Calculated properties

Yb$_{2}$CdSb$_{2}$ (#36), electrons
functional: r²SCAN with spin–orbit coupling
remark: The undoped crystal's own electrons and holes change the coefficient by 10 μV/K or more up to 10²⁰ per cm³ at 300 K, up to 10²¹ at 600 K and up to 10²¹ at 900 K, and the second set's often at heavier doping and lower temperature too. Those values hang on the overlap, and on giving electrons and holes the same relaxation time. r2SCAN can close a real gap. HSE06 gives these bands no gap
S (900 K, doping 1e+18 cm⁻³): -79 uV/K
S (900 K, doping 1e+19 cm⁻³): -79 uV/K
S (900 K, doping 1e+20 cm⁻³): -79 uV/K
S (900 K, doping 1e+21 cm⁻³): -72 uV/K

Ag$_{2}$HgSnTeSe$_{3}$ (#8), holes
functional: r²SCAN with spin–orbit coupling
remark: The undoped crystal's own electrons and holes change the coefficient by 10 μV/K or more up to 10¹⁹ per cm³ at 300 K, up to 10²⁰ at 600 K and up to 10²⁰ at 900 K, and the second set's often at heavier doping and lower temperature too. Those values, of which some even have their sign reversed, hang on the gap, and on giving electrons and holes the same relaxation time. r2SCAN can close a real gap. HSE06 gives these bands a gap of 0.23 eV
S (900 K, doping 1e+18 cm⁻³): -44 uV/K
S (900 K, doping 1e+19 cm⁻³): -15 uV/K
S (900 K, doping 1e+20 cm⁻³): 170 uV/K
S (900 K, doping 1e+21 cm⁻³): 127 uV/K

CaPtGe2 (Immm), holes
functional: r²SCAN with spin–orbit coupling
remark: The undoped crystal's own electrons and holes change the coefficient by 10 μV/K or more up to 10²¹ per cm³ at 300 K, up to 10²¹ at 600 K and up to 10²¹ at 900 K, and the second set's often at heavier doping and lower temperature too. Those values, of which some even have their sign reversed, hang on the overlap, and on giving electrons and holes the same relaxation time. HSE06 gives these bands no gap
S (900 K, doping 1e+18 cm⁻³): -14 uV/K
S (900 K, doping 1e+19 cm⁻³): -14 uV/K
S (900 K, doping 1e+20 cm⁻³): -14 uV/K
S (900 K, doping 1e+21 cm⁻³): -16 uV/K

calcium indium oxide (CaIn$_{2}$O$_{4}$) (#227), electrons
functional: HSE06 with spin–orbit coupling
S (900 K, doping 1e+18 cm⁻³): -491 uV/K
S (900 K, doping 1e+19 cm⁻³): -295 uV/K
S (900 K, doping 1e+20 cm⁻³): -123 uV/K

Ca3N2 (C2/m), holes
functional: HSE06 with spin–orbit coupling
S (900 K, doping 1e+18 cm⁻³): 753 uV/K
S (900 K, doping 1e+19 cm⁻³): 555 uV/K
S (900 K, doping 1e+20 cm⁻³): 358 uV/K
S (900 K, doping 1e+21 cm⁻³): 173 uV/K

ruthenium tribromide (RuBr$_{3}$) (#59), holes
functional: r²SCAN with spin–orbit coupling
remark: The undoped crystal's own electrons and holes change the coefficient by 10 μV/K or more up to 10²⁰ per cm³ at 300 K, up to 10²¹ at 600 K and up to 10²¹ at 900 K, and the second set's often at heavier doping and lower temperature too. Those values, of which some even have their sign reversed, hang on the gap, and on giving electrons and holes the same relaxation time. r2SCAN usually makes a gap too narrow. HSE06 gives these bands a gap of 1.11 eV; The holes are so heavy that they may hop rather than move in bands, which the calculation assumes
S (900 K, doping 1e+18 cm⁻³): -93 uV/K
S (900 K, doping 1e+19 cm⁻³): -92 uV/K
S (900 K, doping 1e+20 cm⁻³): -83 uV/K
S (900 K, doping 1e+21 cm⁻³): 31 uV/K

AgCdAlTe$_{3}$ (#8), holes
functional: HSE06 with spin–orbit coupling
S (900 K, doping 1e+18 cm⁻³): 623 uV/K
S (900 K, doping 1e+19 cm⁻³): 426 uV/K
S (900 K, doping 1e+20 cm⁻³): 234 uV/K
S (900 K, doping 1e+21 cm⁻³): 72 uV/K

KAl(BH$_{4}$)$_{4}$ (#70), holes
functional: r²SCAN with spin–orbit coupling
S (900 K, doping 1e+18 cm⁻³): 824 uV/K
S (900 K, doping 1e+19 cm⁻³): 626 uV/K
S (900 K, doping 1e+20 cm⁻³): 428 uV/K
S (900 K, doping 1e+21 cm⁻³): 232 uV/K

BiCuO2 (P21/m), holes
functional: HSE06 with spin–orbit coupling
S (900 K, doping 1e+18 cm⁻³): 810 uV/K
S (900 K, doping 1e+19 cm⁻³): 612 uV/K
S (900 K, doping 1e+20 cm⁻³): 414 uV/K
S (900 K, doping 1e+21 cm⁻³): 221 uV/K

Ge$_{3}$Te$_{2}$Se (#164), holes
functional: r²SCAN with spin–orbit coupling
remark: The undoped crystal's own electrons and holes change the coefficient by 10 μV/K or more up to 10¹⁸ per cm³ at 300 K, up to 10¹⁹ at 600 K and up to 10²⁰ at 900 K, and the second set's often at heavier doping and lower temperature too. Those values hang on the gap, and on giving electrons and holes the same relaxation time. r2SCAN usually makes a gap too narrow. HSE06 gives these bands a gap of 0.29 eV
S (900 K, doping 1e+18 cm⁻³): 51 uV/K
S (900 K, doping 1e+19 cm⁻³): 97 uV/K
S (900 K, doping 1e+20 cm⁻³): 192 uV/K
S (900 K, doping 1e+21 cm⁻³): 95 uV/K

Hg3TeS2 (Cc), holes
functional: r²SCAN with spin–orbit coupling
remark: The undoped crystal's own electrons and holes change the coefficient by 10 μV/K or more up to 10¹⁹ per cm³ at 300 K, up to 10²⁰ at 600 K and up to 10²⁰ at 900 K, and the second set's often at heavier doping and lower temperature too. Those values, of which some even have their sign reversed, hang on the gap, and on giving electrons and holes the same relaxation time. r2SCAN usually makes a gap too narrow
S (900 K, doping 1e+18 cm⁻³): -50 uV/K
S (900 K, doping 1e+19 cm⁻³): -26 uV/K
S (900 K, doping 1e+20 cm⁻³): 162 uV/K
S (900 K, doping 1e+21 cm⁻³): 118 uV/K

chalcopyrite MgSnAs$_{2}$, holes
functional: HSE06 with spin–orbit coupling
S (900 K, doping 1e+18 cm⁻³): 656 uV/K
S (900 K, doping 1e+19 cm⁻³): 459 uV/K
S (900 K, doping 1e+20 cm⁻³): 271 uV/K
S (900 K, doping 1e+21 cm⁻³): 120 uV/K

ScIn3S6 (R3), holes
functional: HSE06 with spin–orbit coupling
S (900 K, doping 1e+18 cm⁻³): 791 uV/K
S (900 K, doping 1e+19 cm⁻³): 592 uV/K
S (900 K, doping 1e+20 cm⁻³): 395 uV/K
S (900 K, doping 1e+21 cm⁻³): 204 uV/K

sodium monosulfide (Na$_{2}$S) (#62), holes
functional: HSE06 with spin–orbit coupling
S (900 K, doping 1e+18 cm⁻³): 833 uV/K
S (900 K, doping 1e+19 cm⁻³): 635 uV/K
S (900 K, doping 1e+20 cm⁻³): 438 uV/K
S (900 K, doping 1e+21 cm⁻³): 248 uV/K

alpha-KNO3 (Pnma), holes
functional: r²SCAN with spin–orbit coupling
remark: The holes are so heavy that they may hop rather than move in bands, which the calculation assumes
S (900 K, doping 1e+18 cm⁻³): 846 uV/K
S (900 K, doping 1e+19 cm⁻³): 647 uV/K
S (900 K, doping 1e+20 cm⁻³): 449 uV/K
S (900 K, doping 1e+21 cm⁻³): 249 uV/K

norsethite barium magnesium carbonate (#166), electrons
functional: r²SCAN with spin–orbit coupling
S (900 K, doping 1e+18 cm⁻³): -672 uV/K
S (900 K, doping 1e+19 cm⁻³): -474 uV/K
S (900 K, doping 1e+20 cm⁻³): -282 uV/K
S (900 K, doping 1e+21 cm⁻³): -119 uV/K